r²SCAN+rVV10 run on MgZn2Cl6 (space group P-31m) finished: unit-cell volume = 191.9 Å³, number of atoms in the cell = 9
r2SCAN run on Sr₃Ga₂SnGe (space group Imm2, No. 44) finished: unit-cell volume (14 atoms) = 409.6 Å³